First-principles data

orthorhombic BaSbAs (Amm2, orthorhombic), at 3 GPa | PET-MAD-S 1.6 (machine-learned potential) | atomic volume 30 Å^3/atom
monoclinic RaPtBr₃Cl₃ (Cm, monoclinic) | PET-MAD-S 1.6 (machine-learned potential) | atomic volume 30 Å^3/atom